Calculated properties

BaAg₂O₄ (I4₁/a), at T = 300 K by r²SCAN -> κph ∥ a 9.5 W/m-K, b-axis lattice thermal conductivity 9.5 W/m-K, κ_lat (c axis) 10 W/m-K
NaErO2 (C2/c), at 600 K by r²SCAN -> κph ∥ a 2.6 W/m-K, b-axis lattice thermal conductivity 2.6 W/m-K, κ_lat (c axis) 3.2 W/m-K
Ni₆O₇ (P1̄), at T = 600 K by r²SCAN+U -> κph ∥ a 5.0 W/m-K, b-axis lattice thermal conductivity 5.0 W/m-K, κ_lat (c axis) 4.0 W/m-K
CaCrF₄ (I4/mcm), at T = 300 K by r²SCAN+U -> κph ∥ a 4.6 W/m-K, b-axis lattice thermal conductivity 4.6 W/m-K, κ_lat (c axis) 5.4 W/m-K